Crystal & Symmetry & Theory & Result \\
\hline
B1 AlP & - & PET-OMat-S (machine-learned potential) & volume of the conventional unit cell (8 atoms) 129.7 Å³ \\
CaMg$_{6}$La & P-6m2 & PBEsol+U & unit cell volume 212.4 Å³; number of atoms in the cell 8 \\
Ba$_{2}$AgCu$_{2}$ & R-3m & HSE12 & volume of the conventional unit cell (hexagonal axes, 15 atoms) 528.2 Å³; volume per atom 35.21 Å³ \\
SnPo & R-3m & r²SCAN+rVV10 & conventional cell volume (hexagonal axes, 12 atoms) 426.8 Å³; volume per atom 35.57 Å³ \\